When InTe (I4/mcm) is measured, the formation enthalpy is -17.2 kcal/mol (298 K). InTe (No. 187) was studied in PET-OMAD-S+D3(BJ) (machine-learned potential), where its formation energy equals -0.21 eV/atom. Cu3Tb7Te12 (No. 1) was studied in r²SCAN+rVV10, where its formation energy equals -1.34 eV/atom. Within DFT-r2SCAN, CaMg6Ni6 (Immm) is found to have a formation energy of -0.10 eV/atom. Within PET-OMat-S (machine-learned potential), In4AuAgLa2 (No. 38) is found to have a formation energy of -0.52 eV/atom. Within DFT-HSE06, Ag4TiMg (No. 65) is found to have a formation energy of -0.03 eV/atom. Ga2Th3S2 (No. 166) was studied in DFT-r2SCAN, where its formation energy equals -1.46 eV/atom. Within DFT-r2SCAN, Y4Mg3Cd (P4/mmm) is found to have a formation energy of -0.18 eV/atom. Within DFT-r2SCAN, Ga3Pd2Li3 (No. 160) is found to have a formation energy of -0.56 eV/atom. Within DFT-HSE06, AgTi2Zr3 (No. 123) (remark: doubtful: it includes the strain energy of another functional's geometry) is found to have a formation energy of 0.02 eV/atom. C8H12Br4Se (P-1) was studied in r²SCAN+rVV10, where its formation energy equals -0.12 eV/atom. Sr2PtZn4Ga3 (P-4m2) was studied in DFT-r2SCAN, where its formation energy equals -0.47 eV/atom. Within DFT-r2SCAN, Mn5Ta4Ti (No. 123) is found to have a formation energy of -0.12 eV/atom.